1. HfMg₂O₆Ti (Fm3̄m, cubic): PBEsol cell volume 486.4 Å³, number of formula units Z 4
2. Ba₄MgZn (P4/mmm, tetragonal): r²SCAN cell volume (6 atoms) 282.1 Å³
3. BaSrIr2Rh4In8 (P2/m): PET-OMat-S (machine-learned potential) cell volume 361.0 Å³, number of atoms in the cell 16
4. AgCuF₈Pd₂ (C2/m, monoclinic): r²SCAN+U cell volume (Z = 2) 325.2 Å³, volume per atom 13.55 Å³
5. Ge₂WZr₂ (P4/mbm, tetragonal): PET-MAD-S 1.6 (machine-learned potential) cell volume 177.2 Å³, number of atoms in the cell 10, volume per atom 17.72 Å³
6. SiSnTa₃ (Cmmm, orthorhombic): PET-OMat-S (machine-learned potential) cell volume 357.0 Å³, number of formula units Z 4
7. CuIrMoV (Pmmm, orthorhombic): HSE06 cell volume (4 atoms) 53.68 Å³, volume per atom 13.42 Å³
8. NaO₈V₄ (C2/m, monoclinic): PBE+U cell volume 357.2 Å³, number of formula units Z 2
9. BiS₃Sb (C2/m, monoclinic): r²SCAN+rVV10 cell volume (Z = 4) 510.4 Å³
10. CGe₂Si (P6̄m2, hexagonal): rev-vdW-DF2 cell volume 86.73 Å³, number of formula units Z 1
11. Ba₄O₅Sr (I4/mmm, tetragonal): HSE06 cell volume (20 atoms) 408.4 Å³
12. AuCu₄In (C2/m, monoclinic): PBEsol cell volume (Z = 2) 166.4 Å³
13. SiSn (P4₃22, tetragonal): PBEsol cell volume 213.1 Å³, number of atoms in the cell 8
14. Sc4CSeS2 (P-1): r²SCAN cell volume (Z = 2) 274.1 Å³
15. Pd₃Si₂ (P2₁/m, monoclinic): r²SCAN cell volume (Z = 2) 145.4 Å³, volume per atom 14.54 Å³
16. orthorhombic lanthanum orthotantalate: r²SCAN cell volume 328.3 Å³, number of atoms in the cell 24